DFT results

We ran SevenNet-l3i5 (machine-learned potential) on Co2Cu3Al2 (space group R3m, no. 160) and found that its lowest optical phonon at the zone centre (negative if imaginary) is 59.64 cm⁻¹.

When Hg6ZnS2Se5 (space group R3m) (on the lattice of Cd6ZnS2Se5) is calculated with PBEsol, the lowest optical phonon at the zone centre (negative if imaginary) is 13.42 cm⁻¹.

We ran PET-OMat-S (machine-learned potential) on ordered Lu3Al0.5Ga0.5N (space group Fm-3m, no. 225) (using the Sc6AlGaN2 cell parameters) and found that its lowest optical phonon at the zone centre (negative if imaginary) is 40.88 cm⁻¹.

When reidite (ZrSiO4) (space group I41/a, no. 88) is calculated with r²SCAN, the lowest optical phonon at the zone centre (negative if imaginary) is 200.0 cm⁻¹, the mean lattice thermal conductivity at 300 K is 16.41 W/(m K), the lattice thermal conductivity across the c axis at 300 K is 18.55 W/(m K), the lattice thermal conductivity along the c axis at 300 K is 12.13 W/(m K) and the mean lattice thermal conductivity at 300 K with a single isotope of each element is 16.73 W/(m K). Experimentally, ZrSiO4 (zircon, I41/amd) has a thermal conductivity of 5.02 W/(m K) (ceramic, 298 K), a thermal conductivity of 0.0401 W/(cm K) (single crystal, in the basal plane, 318.7 K, natural crystal with some impurity) and a thermal conductivity of 4.05 W/(m K) (single crystal, along c, 311 K, natural mineral, high vacuum apparatus).

When SrRhSn (space group P4/nmm, no. 129) is calculated with PBEsol, the lowest optical phonon at the zone centre (negative if imaginary) is 79.53 cm⁻¹, the resistivity from phonons at 300 K (in the basal plane) is 32.46 μΩ cm, the resistivity from phonons at 300 K (along c) is 35.09 μΩ cm, the electron-phonon coupling constant λ is 0.317 and the electrons' mean free path at 300 K is 6.292 nm.

We ran PBEsol on CuIn4Sb4S (space group R3m) (on the lattice of CdIn4Sb4S) and found that its lowest optical phonon at the zone centre (negative if imaginary) is -111.5 cm⁻¹.

We ran PBEsol on ordered Sc0.5Ga0.5N (space group R-3m, no. 166) and found that its lowest optical phonon at the zone centre (negative if imaginary) is 109.3 cm⁻¹.

We ran PET-OMAD-S (machine-learned potential) on TiMo2Si2C5 (space group R3m, no. 160) and found that its lowest optical phonon at the zone centre (negative if imaginary) is 32.45 cm⁻¹.

When W2Mo2GeSi7 (space group P4mm) is calculated with MACE-MPA-0 (machine-learned potential), the lowest optical phonon at the zone centre (negative if imaginary) is 74.55 cm⁻¹.

When stannite Cu2ZnGeS4 (space group I-42m) (-0.5% biaxial strain in the (001) plane) is calculated with PBEsol, the lowest optical phonon at the zone centre (negative if imaginary) is 80.26 cm⁻¹.

We ran PBEsol on LaYSeTe (space group R3m, no. 160) and found that its lowest optical phonon at the zone centre (negative if imaginary) is 112.9 cm⁻¹, its resistivity from phonons at 300 K (in the basal plane) is 27.80 μΩ cm, its resistivity from phonons at 300 K (along c) is 80.82 μΩ cm, its electron-phonon coupling constant λ is 0.276 and its electrons' mean free path at 300 K is 7.338 nm.

We ran PBEsol on ordered Cd0.75Mg0.25S0.5Se0.5 (space group R3m, no. 160) and found that its lowest optical phonon at the zone centre (negative if imaginary) is 30.59 cm⁻¹.